Crystal & Symmetry & Case & Theory & Remark & Result \\
\hline
Mg3CuAu2 & Cmmm & - & r²SCAN & - & mean Bader basin volume (Mg) 5.7 Å³; mean Bader basin volume (Cu) 23.2 Å³; mean Bader basin volume (Au) 30.1 Å³ \\
Ca$_3$GdTi$_4$O$_{12}$ & Pm & - & r²SCAN+U & - & states at the Fermi level 0.16 per eV per atom \\
KCaSbI$_6$ & P312 & - & r²SCAN+rVV10 & - & band centre from the valence band top (filled shells, I 5p) -1.33 eV \\
ZrPtSe$_4$ & C2/m & two-dimensional structure, 2 layers & HSE06+D3 & - & cleavage energy 0.3 J/m2 \\
CsYMo$_2$O$_8$(10$\bar{1}$) surface & P2/c & terminated by a half-occupied layer of O over O, from the bulk band edges & HSE & - & surface ionization energy 8.5 eV \\
AuCu/InGaAs$_2$(001) Schottky junction & - & - & r²SCAN with HSE06 band edges & this method failed its lab check & electron barrier 0.04 eV; hole barrier 0.48 eV \\
EuO(NO3) & Aem2 & - & HSE & - & computed layer band gap 3.02 eV \\
KGe3As3 & Pnma & at 600 K & r²SCAN+rVV10 & - & lattice thermal conductivity within one 100 nm grain (a) 0.56 W/(m K); lattice thermal conductivity within one 100 nm grain (b) 2.3 W/(m K); lattice thermal conductivity within one 100 nm grain (c) 0.24 W/(m K) \\
In$_2$B$_2$PAs$_3$ & Cm & +1.5% biaxial strain in the (010) plane & GGA-PBEsol & - & volume 20 Å³/atom \\
PuV$_4$N$_4$ & I4/m & - & r²SCAN & - & energy of formation -1.3 eV/atom \\
BaSrPd & C2/m & - & r²SCAN+rVV10 & - & permittivity at 633 nm (ε1) -2.8; permittivity at 633 nm (ε2) 8.2 \\
Pd$_2$CuZn$_5$ & I4/mmm & - & r²SCAN & - & unscreened plasma energy of free electrons 8.10 eV; lowest plasmon 12.55 eV; plasmonic quality −ε1/ε2 at 633 nm 1.9; sunlight absorbed by an opaque piece 22 %; daylight through a 10 nm film 39 %; width of hyperbolic range 0.00 eV \\
Sc$_5$Co$_2$Ag & I4/mcm & - & r²SCAN & - & mean Bader basin volume (Sc) 13.4 Å³; mean Bader basin volume (Co) 26.3 Å³; mean Bader basin volume (Ag) 32.9 Å³ \\
YInSn & Cmcm & - & r²SCAN & - & states at the Fermi level 0.53 per eV per atom \\
GaGeAsS & P3m1 & - & r²SCAN+rVV10 & - & quadrupole coupling size (Ge) 18.2 MHz; highest NQR line (Ge) 3.03 MHz; field gradient Vzz (As) -9.07 ×10²¹ V/m²; field gradient's asymmetry (As) 0.00; quadrupole coupling size (As) 68.2 MHz; highest NQR line (As) 34.1 MHz \\
NH$_4$V(NH$_3$)O(PO$_4$) & P2$_1$ & - & r²SCAN+U+rVV10 & - & rms displacement at 298 K (V, a) 0.101 Å; rms displacement at 298 K (V, b) 0.090 Å; rms displacement at 298 K (V, c) 0.099 Å; rms displacement at 298 K (P, a) 0.092 Å; rms displacement at 298 K (P, b) 0.085 Å; rms displacement at 298 K (P, c) 0.094 Å \\
Nb$_2$Ni$_3$Rh$_3$ & Pmmm & - & r²SCAN & - & bulk modulus 249 GPa \\
C$_{18}$H$_{14}$F$_4$N$_2$O$_2$ & P$\bar{1}$ & - & r²SCAN & - & r2SCAN gap without the coupling 2.89 eV \\
LuCuS$_2$ & P$\bar{4}$2$_1$m & - & HSE & - & energy of formation -1.5 eV/atom \\
chalcopyrite CdSiAs2 & I-42d & P on Si's site & r²SCAN with HSE06 band edges & further charges may be stable & transition level above valence band (+1/-1) 1.18 eV; transition level below conduction band (+1/-1) 0.25 eV \\
Er$_6$CoTe$_2$ & Amm2 & - & r²SCAN+rVV10 & - & electrons per atom (filled shells, Te 5p) 4.3; band centre from the Fermi level (filled shells, Te 5p) -4.52 eV \\
GdNbO$_4$ & C2/c & neutral niobium vacancy defect, Nb-rich & r²SCAN & ends as O on Nb's site beside a vacancy of O & unrelaxed formation energy 18.55 eV; change of net moment 1 μB \\
AgC$_4$N$_3$ & Ima2 & arsenic on the carbon site (site 3 of 3), 1 in 32 & r²SCAN+D3(BJ) & - & lattice constant a 7.928 Å; lattice constant b 9.736 Å; lattice constant c 6.269 Å; mean distance from the doped site to its nearest neighbour 1.701 Å; change in volume per atom 0.853 % \\
GaAl$_6$P$_3$As$_4$ & Imm2 & neutral gallium-on-arsenic antisite defect (site 4 of 4), 28-atom cell & r²SCAN+D4 & doubtful: the moment doesn't fit the electron count, so bands are partly filled on this k-mesh & computed widest gap near the Fermi level 0.255 eV; computed gap between filled and empty levels 0.000 eV \\